Calculated properties

At the GGA-PBEsol level, tetragonal Pd5MnP [P4/mmm, no. 123] shows a unit cell volume of 101.4 Å³ and a number of atoms in the cell of 7.
According to GGA-PBEsol, orthorhombic SnAl2O5 [Cmcm, no. 63] has a unit cell volume (32 atoms) of 352.8 Å³.
According to MACE-MPA-0 (machine-learned potential), LuHfPd2 [Pm] has a unit cell volume of 79.94 Å³ and a number of formula units Z of 1.
According to r2SCAN+rVV10, orthorhombic NiS2 (nickel disulfide) [Pnnm, no. 58] has a unit cell volume (6 atoms) of 88.50 Å³.
According to GGA-PBE, wurtzite indium(III) nitride has a unit cell volume of 63.91 Å³ and a number of formula units Z of 2.
According to r²SCAN, orthorhombic La4Ge2SSe [Cmmm, no. 65] has a unit cell volume of 463.3 Å³, a number of atoms in the cell of 16 and a volume per atom of 28.96 Å³.
According to MACE-MPA-0 (machine-learned potential), RhCu4Zn5 [P4/mmm] has a unit cell volume (10 atoms) of 131.9 Å³ and a volume per atom of 13.19 Å³.
At the GGA-PBE level, cubic perovskite BaNbO3 [Pm-3m] shows a unit cell volume (5 atoms) of 70.00 Å³ and a volume per atom of 14.00 Å³.